Computed values

Formula, Symmetry, Theory, Lowest optical phonon at the zone centre (negative if imaginary) [cm⁻¹]
ordered Mg0.5Zn0.5Se0.25Te0.75, Cm, PBEsol, 37.96